Simulation summary

ScIr2Ga (Fm-3m), -1% biaxial strain in the (110) plane by SevenNet-l3i5 (machine-learned potential) → lowest Γ-point phonon frequency excluding acoustic modes (imaginary reported as negative) 107.2 cm-1